First-principles data

According to DFT-r2SCAN, Mo$_2$N (#141) has a net magnetic moment of 0.00 μB per formula unit. According to r²SCAN+D4, GeTe$_2$ (#164) has a total magnetization of 0.00 μB per formula unit. According to DFT-HSE06, Ca$_{15}$Sb$_{16}$ScSr$_8$ (#8) has a magnetic moment per formula unit of 1.00 μB. At the r²SCANh level, Ag$_2$Se$_4$SiZn (#82) shows a net magnetic moment of 0.00 μB per formula unit. According to DFT-r2SCAN, SrPd2In (Pnma) has a net magnetic moment of 0.00 μB/formula unit. At the SOGGA level, Co$_2$GaMn (#221) (remark: doubtful: the result may owe much to the strain of another method's geometry; another spin order may be lower) shows a magnetic moment of 4.33 μB/formula unit. According to r²SCAN+D4, GeSe (Pmn21) has a net moment of 0.00 μB/formula unit. According to DFT-r2SCAN, IrRh$_2$Sn (#59) has a net magnetic moment of 0.00 μB/formula unit. At the r²SCAN+rVV10 level, titanite-type CaO$_5$Si$_2$ (#15) shows a net moment per formula unit of 0.00 μB. At the DFT-r2SCAN level, HfNbZn$_4$ (#216) shows a magnetic moment per formula unit of 0.00 μB. According to r²SCAN+rVV10, NbTe$_8$Ti$_4$ (#12) has a total spin moment per formula unit of 2.93 μB. According to DFT-r2SCAN, SrCaSn (Pnma) has a total magnetic moment of 0.00 μB/formula unit. At the r²SCAN+U level, Cr$_2$CuMn$_3$O$_{24}$P$_6$ (#1) shows a magnetic moment of 0.00 μB/formula unit. At the DFT-PBEsol level, Fe3Co4In (Pmmm) (remark: another spin order may be lower) shows a total spin moment of 14.34 μB per formula unit. At the DFT-r2SCAN level, AuLi (#225) shows a net moment per formula unit of 0.00 μB. At the DFT-r2SCAN level, N$_5$Nb$_2$SrTi (#11) shows a net magnetic moment of 0.00 μB per formula unit. According to DFT-r2SCAN, CaMnSi (#129) has a magnetic moment of 0.00 μB/formula unit. At the DFT-r2SCAN level, α-AgF$_2$ (#61) shows a net magnetic moment of 0.00 μB/formula unit. At the DFT-r2SCAN level, hexagonal antiperovskite Ba3SbN (P63/mmc) shows a total spin moment of 0.00 μB/formula unit. At the DFT-r2SCAN level, AlFeHf (#38) (remark: the magnetic order is undecided) shows a net moment per formula unit of 0.00 μB. According to PBEsol+SOC, Li3ErBi2 (P-3m1) (remark: another spin order may be lower) has a net moment per formula unit of 2.40 μB. At the PBE0 level, Fe$_2$P (#189) (remark: in its own antiferromagnetic order) shows a net moment per formula unit of 0.00 μB. At the vdW-DF3-opt2 level, KF3 (I4/mcm) shows a total spin moment per formula unit of 0.00 μB. At the DFT-r2SCAN level, Ba2CaCu4O8 (Cmmm) shows a total spin moment per formula unit of 0.00 μB.